Calculated properties

Compound, Space group, Method, Result
Ca3Al2F12, "Ia-3d, #230", r2SCAN, net moment 0.00 μB/formula unit
LiMgVO4, "Imma, #74", r2SCAN+U, magnetic moment 0.00 μB/formula unit